{"formula": "Zn2InGaO5(10-10) surface", "sg": "P63/mmc, hexagonal", "xc": "the study of adsorption in HSE06 (starting from r2SCAN's structures)", "remark": "at this coverage", "H adsorption energy (HSE06) [eV]": 0.23}